We ran HSE on Al₃As₅O₁₂ [R3] and found that its unit cell volume (hexagonal axes) is 1460 Å³ and its number of formula units Z is 6.
When BiIr₅ [P1̄] is calculated with r²SCAN, the unit cell volume (72 atoms) is 1315 Å³ and the volume per atom is 18.27 Å³.
When CoZnBa₂O₂Te₂ [P3m1] is calculated with r²SCAN+rVV10, the conventional cell volume (8 atoms) is 200.4 Å³.
When W₃Ag₂O₉ [P3̄m1] is calculated with PET-OMAD-S (machine-learned potential), the volume of the conventional unit cell (14 atoms) is 173.3 Å³.
When Rh₅Ti₄Hf [P4/mmm] is calculated with r²SCAN, the cell volume V is 152.1 Å³ and the number of formula units Z is 1.
We ran AM05 on tetradymite-type Sb₂Te₂Se [R3̄m] and found that its cell volume (hexagonal axes, Z = 3) is 458.2 Å³.
When Al₆Au₂Ba₂Ge₃ [I4mm] is calculated with r²SCAN, the unit-cell volume (26 atoms) is 573.0 Å³.
When Sn₃Sc₄O₁₂ [P1̄] is calculated with r²SCAN, the volume of the unit cell is 220.4 Å³ and the number of formula units Z is 1.
When tin monocarbide (SnC) [Cm] is calculated with HISS, the unit-cell volume is 188.7 Å³ and the number of atoms in the cell is 12.
When rock-salt RbI [Fm-3m] is calculated with r²SCAN, the unit-cell volume is 405.8 Å³ and the number of formula units Z is 4.
When AlInZnSe₂S₂ [C2] is calculated with GGA-PBEsol, the volume of the unit cell (14 atoms) is 330.8 Å³.
We ran r²SCAN+U on spinel nickel orthogermanate and found that its conventional cell volume is 559.4 Å³ and its number of formula units Z is 8.